Simulation summary

Ga2Se2S (space group Cc) | r²SCAN | largest longitudinal component of the piezoelectric stress tensor in any direction: 0.18 C/m2 | maximum longitudinal piezoelectric strain coefficient: 2.8 pC/N | maximum shear piezoelectric charge constant: 6.5 pC/N | absolute value of the hydrostatic piezoelectric charge coefficient: 2.4 pC/N | largest longitudinal piezoelectric voltage constant: 33.2 mV m/N | largest squared electromechanical coupling coefficient for thickness vibration: 0.4 %
Al4GeS7 (space group Pmn21) | r²SCAN | largest longitudinal component of the piezoelectric stress tensor in any direction: 0.47 C/m2 | absolute value of the hydrostatic piezoelectric charge coefficient: 7.8 pC/N | largest squared electromechanical coupling coefficient for thickness vibration: 6.3 %
Lu3AlO6 (space group Cmc21) | r²SCAN | largest longitudinal component of the piezoelectric stress tensor in any direction: 0.45 C/m2 | maximum longitudinal piezoelectric strain coefficient: 2.9 pC/N | maximum shear piezoelectric charge constant: 6.6 pC/N | absolute value of the hydrostatic piezoelectric charge coefficient: 0.3 pC/N | largest longitudinal piezoelectric voltage constant: 24.3 mV m/N | largest squared electromechanical coupling coefficient for thickness vibration: 0.6 %
CaLa2B10O19 (space group C2) | r²SCAN | largest longitudinal component of the piezoelectric stress tensor in any direction: 0.42 C/m2 | maximum longitudinal piezoelectric strain coefficient: 4.9 pC/N | maximum shear piezoelectric charge constant: 10.5 pC/N | absolute value of the hydrostatic piezoelectric charge coefficient: 2.4 pC/N | largest longitudinal piezoelectric voltage constant: 62.1 mV m/N | largest squared electromechanical coupling coefficient for thickness vibration: 1.3 %
BaAu2GeSeS3 (space group P1) | r2SCAN+rVV10 and r2SCAN | largest longitudinal component of the piezoelectric stress tensor in any direction: 0.12 C/m2 | maximum longitudinal piezoelectric strain coefficient: 5.9 pC/N | absolute value of the hydrostatic piezoelectric charge coefficient: 1.3 pC/N | largest longitudinal piezoelectric voltage constant: 51.2 mV m/N | largest squared electromechanical coupling coefficient for thickness vibration: 0.3 % | maximum TSM electromechanical coupling k²: 1.6 %
TlSbP2Se6 (space group P21) | r2SCAN+rVV10 and r2SCAN | largest longitudinal component of the piezoelectric stress tensor in any direction: 0.40 C/m2 | maximum longitudinal piezoelectric strain coefficient: 23.1 pC/N | maximum shear piezoelectric charge constant: 25.5 pC/N | absolute value of the hydrostatic piezoelectric charge coefficient: 15.2 pC/N | largest longitudinal piezoelectric voltage constant: 172 mV m/N | largest squared electromechanical coupling coefficient for thickness vibration: 5.1 %
Co2Mn3O8 (space group Pmn21) | r2SCAN+U and PBEsol+U | largest longitudinal component of the piezoelectric stress tensor in any direction: 0.30 C/m2 | maximum longitudinal piezoelectric strain coefficient: 1.7 pC/N | maximum shear piezoelectric charge constant: 3.0 pC/N | absolute value of the hydrostatic piezoelectric charge coefficient: 1.2 pC/N | largest longitudinal piezoelectric voltage constant: 16.3 mV m/N | largest squared electromechanical coupling coefficient for thickness vibration: 0.4 %
CsTlBr4 (space group P212121) | r2SCAN+rVV10 and r2SCAN | largest longitudinal component of the piezoelectric stress tensor in any direction: 0.01 C/m2 | maximum longitudinal piezoelectric strain coefficient: 0.5 pC/N | maximum shear piezoelectric charge constant: 3.9 pC/N | absolute value of the hydrostatic piezoelectric charge coefficient: 0.0 pC/N | largest longitudinal piezoelectric voltage constant: 7.3 mV m/N | largest squared electromechanical coupling coefficient for thickness vibration: 0.0 %